Simulation summary

EuCu2Al in C2/m by PBEsol → unit cell volume (Z = 2) 151.7 Å³
BaTmNpO6 in P-31c by r2SCAN → unit cell volume (Z = 2) 313.9 Å³
CrCoO3 in R-3 by r2SCAN (remark: doubtful) → unit cell volume (hexagonal axes) 278.5 Å³, number of formula units Z 6
Ta3NbW2Cu2 in Pmm2 by PBEsol → unit cell volume (8 atoms) 125.2 Å³
Ti3WC4 in I4/mmm by r2SCAN+SOC → unit cell volume 161.6 Å³, number of formula units Z 2, volume per atom 10.10 Å³
LuYN2 in P4/mmm by MACE-MPA-0 (machine-learned potential) → unit cell volume 56.59 Å³, number of atoms in the cell 4
AuLa5Se4 in Immm by r2SCAN+rVV10 → unit cell volume (20 atoms) 571.8 Å³
MoWS3Se in Cm by GFN1-xTB (tight binding) (remark: doubtful: it relaxed to a cell whose proportions differ from the given one's by over 8%) → unit cell volume 211.3 Å³, number of formula units Z 2
AuKPSe3 in C2/m by MACE-MPA-0 (machine-learned potential) → unit cell volume (Z = 4) 678.9 Å³
GaMoNbSc in Cmm2 by HSE06 → unit cell volume 140.8 Å³, number of formula units Z 2, volume per atom 17.60 Å³
AlIn5N3As3 in P3m1 by PBEsol → unit cell volume 244.3 Å³, number of atoms in the cell 12, volume per atom 20.36 Å³
Al3NP2 in Imm2 by PBEsol → unit cell volume 197.4 Å³, number of formula units Z 2, volume per atom 16.45 Å³
TiNbSe4 in Pmn21 by MACE-MPA-0 (machine-learned potential) → unit cell volume (12 atoms) 264.8 Å³
ordered Hf0.25Zr0.25Ti0.5N in C2/m by SevenNet-l3i5 (machine-learned potential) → unit cell volume 173.3 Å³, number of atoms in the cell 16, volume per atom 10.83 Å³
SrIrCuZn in R3m by r2SCAN → unit cell volume (hexagonal axes) 254.7 Å³, number of formula units Z 3, volume per atom 21.23 Å³
Ag2PO4 in Fddd by PBEsol → unit cell volume (56 atoms) 734.1 Å³